Calculated properties

Ag2 Ba1 Cl6 Cs2 [C2/m] / r2SCAN + spin-orbit coupling / valence spin splitting 0.00 meV / valence spin splitting coefficient α 0.00 eV Å / conduction spin splitting 0.00 meV / conduction spin splitting coefficient α 0.00 eV Å
Ba4N2FI [R-3m] / PBEsol0 / lowest optical phonon at the zone centre (negative if imaginary) 26.99 cm⁻¹
Ag1 Cu1 F6 Ge1 [P3̄1c] / r²SCAN / electrons per atom (filled shells, Ag 4d) 10 / band centre from the Fermi level (filled shells, Ag 4d) -3.12 eV / electrons per atom (filled shells, Cu 3d) 9.8 / band centre from the Fermi level (filled shells, Cu 3d) -0.33 eV / electrons per atom (filled shells, Ge 4s) 0.5 / band centre from the Fermi level (filled shells, Ge 4s) -11.63 eV
Cs2ThBr4Cl2 [C2/m] / r2SCAN+rVV10 / electron mass (along c) 33 m_e
zincblende cadmium(II) telluride, Ga incorporated on the Cd sublattice next to P incorporated on the Te sublattice (Ga_Cd–P_Te) / r²SCAN / binding energy (positive if they attract) (Ga_Cd(+1) + P_Te(-1) → Ga_Cd–P_Te(0)) 0.59 eV
Fe1 O6 Os1 Sr2 [Fm3̄m] / r2SCAN + spin-orbit coupling / orbital moments (spins along c, Fe) 0.045 μB
CdSe(112̄0) [P6₃mc] on a Ba₂HfS₄(110) [I4/mmm] substrate / r2SCAN+rVV10 with HSE06 band edges / valence offset (film less substrate) 1.15 eV / conduction offset (film less substrate) 0.98 eV
Cd1 Hg1 Mg2 S4 [I4̄2m], Sm incorporated on the Hg sublattice (Sm_Hg), in the growth limit that most favours this defect / r2SCAN with HSE06 band edges / formation energy with Fermi level in mid gap 0.90 eV
IrPTe [P21/c] / r2SCAN shifted to the HSE06 gap / refractive index at 589 nm (along b) 4.74 / refractive index at 589 nm (nearly perpendicular to the ab plane) 4.76 / refractive index at 589 nm (at 6° from a) 5.39
NaSrCuF6 [P312], neutral Cu interstitial, 27-atom cell / r²SCAN / largest shift of a host atom 1.704 Å
Pnma Ru2Si(001) on P63/mmc InSe(0001) / r2SCAN+rVV10 / shortest distance across 2.36 Å / interface dipole -0.26 eV
Au1 Ni2 Sb2 Sn2 (0001) [R3̄m], thickness t = 8.8 Å / r²SCAN / density of states within about 0.2 eV of the Fermi level 0.605 states/eV per atom